DFT results

compound; method; remark; static k value
a-Si0.58P0.24Al0.18O2.03; r²SCAN; a learned potential made the glass; 4.197
amorphous Nb59Ti32Ge9 oxide; r²SCAN; a learned potential made the glass; 24.121
amorphous Hf88Ti12 oxide; r²SCAN; a learned potential made the glass; 21.388
a-Ti0.86Te0.14O2; r²SCAN; a learned potential made the glass; 27.747
a-SiAlOxNy (Si:Al = 83:17, O:N = 95:5); r²SCAN; a learned potential made the glass; 4.99
a-Sn0.62Zn0.3In0.08O1.66; r²SCAN; a learned potential made the glass; 14.769
amorphous Si77Mg23 oxynitride with 43% N; r²SCAN; a learned potential made the glass; 7.648
amorphous Hf47La29Ta15Si9 oxide; r²SCAN; a learned potential made the glass; 18.008
amorphous Si53Na26Al21 oxide; r²SCAN; a learned potential made the glass; 5.586
a-Si0.59O0.05H0.36 (1.807 g/cc); r²SCAN; a learned potential made the glass; 8.675
amorphous In43Ga40Zn17 oxide; r²SCAN; a learned potential made the glass; 14.000
a-SiAlOxNy (Si:Al = 76:24, O:N = 43:57); r²SCAN; a learned potential made the glass; 7.089
a-AlZrOxNy (Al:Zr = 72:28, O:N = 89:11); r²SCAN; a learned potential made the glass; 13.374
a-Ge0.25Sb0.09Te0.4Se0.26; r²SCAN; a learned potential made the glass; 19.885
a-Y0.62Mg0.38O1.31; r²SCAN; a learned potential made the glass; 15.939
a-Si0.6Y0.4O1.8; r²SCAN; a learned potential made the glass; 9.668